{"formula": "WTa₃", "sg": "Immm", "xc": "r²SCAN", "energy above hull [meV/atom]": 0.0, "cohesive energy [eV/atom]": 8.02, "states at Fermi level [per eV per atom]": 0.86, "unenhanced Sommerfeld coefficient [mJ/(mol K²)]": 8.08, "density [g/cm³]": 17.3, "formation energy with spin-orbit coupling [eV/atom]": -0.062}
{"formula": "ZrSm₂S₅", "sg": "Pnma", "xc": "r²SCAN", "isochoric heat capacity (50 K) [J/(mol K)]": 43.2, "isochoric heat capacity (100 K) [J/(mol K)]": 107.2, "isochoric heat capacity (200 K) [J/(mol K)]": 164.8, "isochoric heat capacity (298 K) [J/(mol K)]": 182.4, "isochoric heat capacity (600 K) [J/(mol K)]": 195.2, "isochoric heat capacity (1000 K) [J/(mol K)]": 197.6}
{"formula": "SrCa3Se4", "sg": "Pm-3m", "xc": "PBEsol", "mean linear thermal expansion coefficient at 300 K [10⁻⁶/K]": 14.91, "mean Grüneisen parameter at 300 K": 1.497, "heat capacity at constant pressure at 300 K [J/(mol K)]": 195.36, "entropy at 298.15 K [J/(mol K)]": 293.12}
{"formula": "CoIr₂Sc₃(010) surface", "sg": "Cmmm", "case": "20.1 Å film", "xc": "PBEsol+DMFT", "electronic heat capacity coefficient γ [mJ/(mol K²)]": 15.558}
{"formula": "perovskite RuYO₃", "xc": "PBEsol+DMFT", "electronic heat capacity coefficient γ [mJ/(mol K²)]": 55.60}
{"formula": "Fe₁₇Nd₂N₃", "sg": "R3̄m", "xc": "r²SCAN", "energy above hull [meV/atom]": 92, "states at Fermi level [per eV per atom]": 0.36, "unenhanced Sommerfeld coefficient [mJ/(mol K²)]": 18.9, "density [g/cm³]": 7.55, "net moment without 4f moments [μB per formula unit]": 44.80}
{"formula": "FeWB", "sg": "Pnma", "xc": "r²SCAN", "energy above hull [meV/atom]": 14, "cohesive energy [eV/atom]": 6.58, "states at Fermi level [per eV per atom]": 0.57, "unenhanced Sommerfeld coefficient [mJ/(mol K²)]": 4.02, "density [g/cm³]": 13.25, "formation energy with spin-orbit coupling [eV/atom]": -0.289}
{"formula": "V₃CuO₈", "sg": "P1̄", "xc": "r²SCAN", "vibrational entropy (50 K) [J/(mol K)]": 13, "vibrational entropy (100 K) [J/(mol K)]": 50, "vibrational entropy (200 K) [J/(mol K)]": 142, "vibrational entropy (298 K) [J/(mol K)]": 220, "vibrational entropy (600 K) [J/(mol K)]": 394, "vibrational entropy (1000 K) [J/(mol K)]": 538}
{"formula": "NbTi₂Mg", "sg": "P4/mmm", "xc": "PBEsol+DMFT", "electronic heat capacity coefficient γ [mJ/(mol K²)]": 14.688}
{"formula": "Ir₃Th₇", "sg": "P6₃mc", "xc": "r²SCAN", "energy above hull [meV/atom]": 0.0, "cohesive energy [eV/atom]": 7.00, "states at Fermi level [per eV per atom]": 1.06, "unenhanced Sommerfeld coefficient [mJ/(mol K²)]": 24.9, "density [g/cm³]": 13.18, "formation energy with spin-orbit coupling [eV/atom]": -0.715}
{"formula": "MoPt8", "sg": "I4/mmm", "xc": "r²SCAN", "energy above hull [meV/atom]": 0.0, "cohesive energy [eV/atom]": 5.87, "states at Fermi level [per eV per atom]": 0.98, "unenhanced Sommerfeld coefficient [mJ/(mol K²)]": 20.79, "density [g/cm³]": 20.04, "formation energy with spin-orbit coupling [eV/atom]": -0.181}
{"formula": "Pd₄SrBa₈", "sg": "C2/m", "xc": "r²SCAN", "energy above hull [meV/atom]": 22, "cohesive energy [eV/atom]": 3.06, "states at Fermi level [per eV per atom]": 0.55, "unenhanced Sommerfeld coefficient [mJ/(mol K²)]": 16.8, "density [g/cm³]": 4.41}
{"formula": "Ba3SrIn", "sg": "C2/m", "xc": "r²SCAN", "energy above hull [meV/atom]": 35, "cohesive energy [eV/atom]": 2.31, "states at Fermi level [per eV per atom]": 0.78, "unenhanced Sommerfeld coefficient [mJ/(mol K²)]": 9.25, "density [g/cm³]": 3.84}
{"formula": "CoMg₅", "sg": "C2/m", "xc": "r²SCAN", "energy above hull [meV/atom]": 88, "cohesive energy [eV/atom]": 2.12, "states at Fermi level [per eV per atom]": 0.39, "unenhanced Sommerfeld coefficient [mJ/(mol K²)]": 5.46, "density [g/cm³]": 2.54}
{"formula": "CuPt₄NiCo₄", "sg": "Cm", "xc": "PBEsol+DMFT", "electronic heat capacity coefficient γ [mJ/(mol K²)]": 197.5}
{"formula": "Be₂BaN₂", "sg": "I4/mcm", "xc": "PBEsol", "lowest optical phonon at the zone centre (negative if imaginary) [cm⁻¹]": 84.98, "mean linear thermal expansion coefficient at 300 K [10⁻⁶/K]": 9.020, "thermal expansion coefficient along the c axis at 300 K [10⁻⁶/K]": 28.65, "mean Grüneisen parameter at 300 K": 1.280, "heat capacity at constant pressure at 300 K [J/(mol K)]": 81.70, "entropy at 298.15 K [J/(mol K)]": 86.25}